DFT results

- tellurobismuthite (Bi₂Te₃), tellurium-site antimony, 6c site (0, 0, 0.21), most favorable growth conditions for this defect: r²SCAN+rVV10 with HSE06 band edges formation energy at the VBM for charge state 0 0.71 eV, formation energy at the VBM for charge state -1 0.71 eV